compound  space group  theory  result
C2H7Cl2MnNO2  C2/c  r2SCAN+U+rVV10  mean spins with what they induce (Mn) 5 μB
BaCoPO4F  P212121  r2SCAN+U  mean spins with what they induce (Co) 3 μB
intermetallic Co2AgZn3  Cmmm  DFT-r2SCAN  mean spins with what they induce (Co) 1.51 μB
CaGdO2  R-3m  DFT-r2SCAN  mean spins with what they induce (Gd) 7.24 μB
intermetallic CaRh3Cu2  P6/mmm  DFT-r2SCAN  mean spins with what they induce (Rh) 0.47 μB
bismuth copper iridium oxide BiCuIrO6  Pc  r2SCAN+U  mean spins with what they induce (Cu) 1 μB; mean spins with what they induce (Ir) 2 μB
YNMO  C2/m  r2SCAN+U  mean spins with what they induce (Ni) 2 μB; mean spins with what they induce (Mn) 3 μB
intermetallic Sc2Co3Ru  P63/mmc  DFT-r2SCAN  mean spins with what they induce (Co) 1.4 μB
intermetallic FePtAl2  P4/mmm  DFT-r2SCAN  mean spins with what they induce (Fe) 2.04 μB
strontium iron ruthenium oxide Sr8Fe2Ru2O13  C2/m  DFT-r2SCAN  mean spins with what they induce (Fe) 4.61 μB; mean spins with what they induce (Ru) 1.45 μB
magnesium zinc vanadium oxide Mg14ZnVO16  P4/mmm  DFT-r2SCAN  mean spins with what they induce (V) 2.96 μB
calcium chromium niobium oxide Ca2CrNbO6  P21/c  r2SCAN+U  mean spins with what they induce (Cr) 3 μB
Rb2CuMnSe4  Fddd  r2SCAN+rVV10  mean spins with what they induce (Mn) 2 μB
thallium calcium nickel fluoride Tl2CaNiF6  Fm-3m  r2SCAN+U  mean spins with what they induce (Ni) 2 μB
GaFeTeO6  P-31c  r2SCAN+U  mean spins with what they induce (Fe) 5 μB
Ca2CoSbO6  P21/c  r2SCAN+U  mean spins with what they induce (Co) 4 μB
lithium nickel indium fluoride LiNiInF6  P42nm  r2SCAN+U  mean spins with what they induce (Ni) 2 μB
dititanium nitride  P-3m1  DFT-r2SCAN  mean spins with what they induce (Ti) 0.21 μB
copper manganese titanium sulfide Cu2MnTiS4  I-42m  DFT-r2SCAN  mean spins with what they induce (Mn) 5 μB
mercury iridium fluoride Hg2IrF6  P42/mnm  r2SCAN+rVV10  mean spins with what they induce (Ir) 1 μB
Cs2MnAlTe4  Fddd  r2SCAN+rVV10  mean spins with what they induce (Mn) 4 μB
strontium silver fluoride SrAgF6  R-3m  DFT-r2SCAN  mean spins with what they induce (Ag) 0.99 μB
MgVO3  Pnma  r2SCAN+U  mean spins with what they induce (V) 1 μB
molybdenum oxytrichloride  P21/c  r2SCAN+U+rVV10  mean spins with what they induce (Mo) 1 μB